Simulation summary

Calculations on Zr3RhN (Cmcm) with r2SCAN+SOC (remark: doubtful: it includes the strain energy of another functional's geometry) yield a formation enthalpy of -1.20 eV/atom.
With HSE06, we obtain for Co3Cu2AgIn2 (R3m) a formation enthalpy of -0.01 eV/atom.
With HSE06+D3, we obtain for KMgP (P4/nmm) a formation enthalpy of -0.81 eV/atom.
Calculations on Co2In3Ni2 (R3m) with PBEsol yield a formation enthalpy of 0.39 eV/atom.
Calculations on WMo2N3 (P3m1) with r²SCAN yield a formation enthalpy of -0.47 eV/atom.
With r²SCAN, we obtain for Gd5Bi3 (P6_3/mcm) a formation enthalpy of -0.88 eV/atom.
Calculations on a random alloy of Mo0.75V0.25O2 (P42/mnm) with r2SCAN+U yield a formation enthalpy of -2.14 eV/atom.
Calculations on CaLaY2Ru (P4/mmm) with r²SCAN yield a formation enthalpy of -0.16 eV/atom.
With r²SCAN, we obtain for Ac2RuO5 (I4/m) a formation enthalpy of -2.79 eV/atom.
Calculations on InSeF (C2/m) with rVV10 yield a formation enthalpy of -1.39 eV/atom.
Calculations on ThSi2-type YSi2 (I4_1/amd) with PBEsol yield a formation enthalpy of -0.63 eV/atom.
With r²SCAN, we obtain for MnAuAl (P6_3/mmc) a formation enthalpy of -0.41 eV/atom.
Calculations on Pd3CuSb8 (R-3) with r²SCAN yield a formation enthalpy of -0.23 eV/atom.
Calculations on HgBeTe2 (I-42d) with HSE06+D3 yield a formation enthalpy of -0.31 eV/atom.
Calculations on BaLaCuS2Se (Cmcm) with PET-MAD-S 1.6 (machine-learned potential) yield a formation enthalpy of -1.97 eV/atom.
Calculations on HfVS3Te (P3m1) with PET-OMat-S (machine-learned potential) (remark: doubtful: it includes the strain energy of another functional's geometry) yield a formation enthalpy of -1.08 eV/atom.